{"formula": "rhombohedral KDyS2(10-11) on tetragonal SnO2(100)", "xc": "r2SCAN+rVV10 with HSE06 band edges", "remark": "4f levels left out", "band offset VBM(film) − VBM(substrate) [eV]": 2.16, "band offset CBM(film) − CBM(substrate) [eV]": 2.46}
{"formula": "marcasite-type OsSb2(010) on rhombohedral CaPdF6(01-12)", "xc": "r2SCAN+rVV10 with HSE06 band edges", "band offset VBM(film) − VBM(substrate) [eV]": 3.23, "band offset CBM(film) − CBM(substrate) [eV]": -0.322}
{"formula": "Fm-3m MgO(100) on Cmce Ba2PdF6(100)", "xc": "r2SCAN+rVV10 with HSE06 band edges", "band offset VBM(film) − VBM(substrate) [eV]": 1.13, "band offset CBM(film) − CBM(substrate) [eV]": 3.80}
{"formula": "cubic InP(110) on tetragonal BaTiO3(100)", "xc": "r2SCAN+rVV10 with HSE06 band edges", "band offset VBM(film) − VBM(substrate) [eV]": 1.97, "band offset CBM(film) − CBM(substrate) [eV]": 0.07}
{"formula": "SiO2(001) [I-42d] on tetragonal AgLaOS(001)", "xc": "r2SCAN+rVV10 with HSE06 band edges", "band offset VBM(film) − VBM(substrate) [eV]": -3.46, "band offset CBM(film) − CBM(substrate) [eV]": 1.97}
{"formula": "cubic Ge(111) on SiO2(001) [I-42d]", "xc": "r2SCAN+rVV10 with HSE06 band edges", "band offset VBM(film) − VBM(substrate) [eV]": 4.16, "band offset CBM(film) − CBM(substrate) [eV]": -3.00}
{"formula": "orthorhombic OsAs2(010) on rhombohedral Al2O3(11-23), fit 2", "xc": "r2SCAN+rVV10 with HSE06 band edges", "band offset VBM(film) − VBM(substrate) [eV]": 2.12, "band offset CBM(film) − CBM(substrate) [eV]": -4.82}
{"formula": "TiO2(112) [I4_1/amd] on cubic Si(100)", "xc": "r2SCAN+rVV10 with HSE06 band edges", "band offset VBM(film) − VBM(substrate) [eV]": -3.38, "band offset CBM(film) − CBM(substrate) [eV]": -0.901, "expt.": "the interface of Si with TiO2 (amorphous): conduction band offset = 0.1 eV (TiO2's edge is the higher, film); the interface of Si with TiO2 (anatase): valence band offset = 1 eV (Si's edge is the higher, film, amorphous interfacial layer present, temperature-dependent leakage current)"}
{"formula": "hexagonal Li3P(10-11) on tetragonal BaTiO3(110)", "xc": "r2SCAN+rVV10 with HSE06 band edges", "band offset VBM(film) − VBM(substrate) [eV]": 2.87, "band offset CBM(film) − CBM(substrate) [eV]": 0.872}
{"formula": "F-43m CuI(100) on I-42d ZnSnAs2(100), fit 3", "xc": "HSE06 hybrid DFT", "remark": "not checked against measurements", "band offset VBM(film) − VBM(substrate) [eV]": 0.20, "band offset CBM(film) − CBM(substrate) [eV]": 2.09}
{"formula": "hexagonal WSe2(0001) on hexagonal MoSe2(0001)", "xc": "r2SCAN+rVV10 with HSE06 band edges", "band offset VBM(film) − VBM(substrate) [eV]": 0.169, "band offset CBM(film) − CBM(substrate) [eV]": 0.183, "expt.": "the interface of WSe2 with MoSe2: valence band offset = 0.3 eV (in size, atomically thin van der Waals heterostructure, submicrometer ARPES)"}
{"formula": "rhombohedral MgTiO3(0001) on trigonal Ge2Sb2Te5(0001)", "xc": "r2SCAN+rVV10 with HSE06 band edges", "band offset VBM(film) − VBM(substrate) [eV]": -2.16, "band offset CBM(film) − CBM(substrate) [eV]": 2.77}
{"formula": "orthorhombic La4O4Se3(110) on hexagonal MoTe2(0001)", "xc": "r2SCAN+rVV10 with HSE06 band edges", "band offset VBM(film) − VBM(substrate) [eV]": 0.382, "band offset CBM(film) − CBM(substrate) [eV]": 1.40}
{"formula": "cubic CdSe(100) on rhombohedral LiRhO2(10-14)", "xc": "r2SCAN+rVV10 with HSE06 band edges", "band offset VBM(film) − VBM(substrate) [eV]": 0.0865, "band offset CBM(film) − CBM(substrate) [eV]": -1.91}
{"formula": "cubic CaO(100) on hexagonal Mg3BN3(10-12)", "xc": "r2SCAN+rVV10 with HSE06 band edges", "band offset VBM(film) − VBM(substrate) [eV]": -1.32, "band offset CBM(film) − CBM(substrate) [eV]": 1.42}
{"formula": "rhombohedral KLaO2(10-14) on rhombohedral RbNdO2(10-14)", "xc": "r2SCAN+rVV10 with HSE06 band edges", "remark": "4f levels left out", "band offset VBM(film) − VBM(substrate) [eV]": -0.0315, "band offset CBM(film) − CBM(substrate) [eV]": 0.309}
{"formula": "SiC(111)B [F-43m] on hexagonal WS2(0001)", "xc": "r2SCAN+rVV10 with HSE06 band edges", "band offset VBM(film) − VBM(substrate) [eV]": -0.17, "band offset CBM(film) − CBM(substrate) [eV]": 0.55}
{"formula": "cubic LiCl(100) on cubic BeSe(100)", "xc": "r2SCAN+rVV10 with HSE06 band edges", "band offset VBM(film) − VBM(substrate) [eV]": -3.56, "band offset CBM(film) − CBM(substrate) [eV]": 0.993}
{"formula": "orthorhombic P2O5(100) on cubic BaSnO3(110)", "xc": "r2SCAN+rVV10 with HSE06 band edges", "band offset VBM(film) − VBM(substrate) [eV]": -1.87, "band offset CBM(film) − CBM(substrate) [eV]": 3.16}
{"formula": "trigonal La2O2Se(01-11) on cubic SrTiO3(100)", "xc": "r2SCAN+rVV10 with HSE06 band edges", "band offset VBM(film) − VBM(substrate) [eV]": 1.38, "band offset CBM(film) − CBM(substrate) [eV]": 1.30}
{"formula": "orthorhombic CaNb2O4(010) on aragonite-type LaBO3(011)", "xc": "r2SCAN+rVV10 with HSE06 band edges", "band offset VBM(film) − VBM(substrate) [eV]": 4.21, "band offset CBM(film) − CBM(substrate) [eV]": -0.43}
{"formula": "tetragonal Ba2PbO4(001) on TiO2(100) [P4_2/mnm], fit 2", "xc": "r2SCAN+rVV10 with HSE06 band edges", "band offset VBM(film) − VBM(substrate) [eV]": 2.20, "band offset CBM(film) − CBM(substrate) [eV]": 1.24}
{"formula": "F-43m GaP(110) on I-42d CuGaS2(110)", "xc": "HSE06 hybrid DFT", "band offset VBM(film) − VBM(substrate) [eV]": 0.22}
{"formula": "monoclinic SrAl4O7(100) on tetragonal AgLaOS(001)", "xc": "r2SCAN+rVV10 with HSE06 band edges", "band offset VBM(film) − VBM(substrate) [eV]": -2.61, "band offset CBM(film) − CBM(substrate) [eV]": 0.584}